Calculated properties

orthorhombic NiMnZr in Imma, orthorhombic was studied in r2SCAN, where its absorptive part of the interband relative permittivity at 0.5 eV equals 55, its absorptive part of the interband relative permittivity at 0.75 eV equals 44, its absorptive part of the interband relative permittivity at 1 eV equals 41, its absorptive part of the interband relative permittivity at 1.25 eV equals 37, its absorptive part of the interband relative permittivity at 1.5 eV equals 36 and its absorptive part of the interband relative permittivity at 2 eV equals 23. WPd4Au in Pmmm was studied in r2SCAN, where its absorptive part of the interband relative permittivity at 3 eV equals 21 and its absorptive part of the interband relative permittivity at 5 eV equals 5.9.